Compound & Space group & Functional & Remark & Result \\
\hline
TiOF$_{2}$ & P4/mmm & MS0 & - & volume of the unit cell 56.41 Å³; number of atoms in the cell 4 \\
CsCl-type RuSi & Pm-3m & PBEsol & - & volume of the unit cell 24.62 Å³; number of formula units Z 1 \\
OsRh$_{6}$Ir$_{4}$ & C2/m & r2SCAN & - & volume of the unit cell (Z = 2) 306.2 Å³ \\
ScAl$_{3}$BN$_{5}$ & Cm & PET-OMat-S (machine-learned potential) & - & volume of the unit cell 206.5 Å³; number of atoms in the cell 20 \\
CdSnAs$_{2}$ & Ama2 & SevenNet-l3i5 (machine-learned potential) & - & volume of the unit cell 949.6 Å³; number of formula units Z 8 \\
Mg$_{3}$Se$_{4}$ & P2$_{1}$2$_{1}$2 & r²SCAN+rVV10 & - & volume of the unit cell (Z = 2) 339.8 Å³ \\
LaIrPdGe$_{2}$ & P4/nmm & r2SCAN & - & volume of the unit cell (10 atoms) 191.7 Å³ \\
ScCoSi & P-62m & r2SCAN & - & volume of the unit cell 129.2 Å³; number of formula units Z 3 \\
Nb2CrMn & Fm-3m & SCAN & - & volume of the unit cell (16 atoms) 231.9 Å³ \\
Sc3N & R3m & r2SCAN & - & volume of the unit cell (hexagonal axes) 433.0 Å³; number of atoms in the cell 24 \\
ScCu$_{2}$ & I4/mmm & PBE+rVV10L & - & volume of the unit cell 90.61 Å³; number of atoms in the cell 6 \\
RbKZrCl$_{6}$ & I-4 & HSE06 & - & volume of the unit cell (18 atoms) 557.2 Å³; volume per atom 30.95 Å³ \\
HgZn$_{4}$Se$_{2}$STe$_{2}$ & R3m & PBEsol & doubtful: the k-mesh, or the interpolation on it, may be too coarse & volume of the unit cell (hexagonal axes) 760.3 Å³; number of formula units Z 3; volume per atom 25.34 Å³ \\
Y2O3 & R-3c & MACE-MPA-0 (machine-learned potential) & - & volume of the unit cell (hexagonal axes) 448.4 Å³; number of formula units Z 6 \\
CuPS$_{3}$ & P4$_{2}$/mnm & r²SCAN+rVV10 & - & volume of the unit cell (Z = 4) 407.0 Å³ \\
Pb$_{3}$Be$_{3}$(TeO$_{6}$)(PO$_{4}$)$_{2}$ & P321 & r²SCAN+rVV10 & - & volume of the unit cell 269.3 Å³; number of atoms in the cell 23 \\